Simulation summary

| compound | symmetry | case | theory | remark | result |
|---|---|---|---|---|---|
| ScIrAs | P-62m, hexagonal | - | DFT (r2SCAN) | - | wavelength at the reflectance minimum 500 nm; reflectivity at the dip wavelength 41 % |
| Ca2ZnGa | Amm2 | - | DFT (r2SCAN) | - | Ca 3d PDOS at E<sub>F</sub> (states/eV/Ca atom) 0.49; Zn 3d PDOS at E<sub>F</sub> (states/eV/Zn atom) 0.007; Ga 4s PDOS at E<sub>F</sub> (states/eV/Ga atom) 0.015; Ga 4p PDOS at E<sub>F</sub> (states/eV/Ga atom) 0.78 |
| Zr<sub>5</sub>TaGe<sub>4</sub> | P4/m, tetragonal | (001) biaxial strain, ε = -1% | GAM | - | strain energy 3.629 meV/atom; average in-plane stress (tensile positive) -2.916 GPa |
| Au (111)/CaP (10-10) | - | - | r2SCAN+rVV10 | this method failed a lab check: work of separation | interface separation energy 1.88 J m-2 |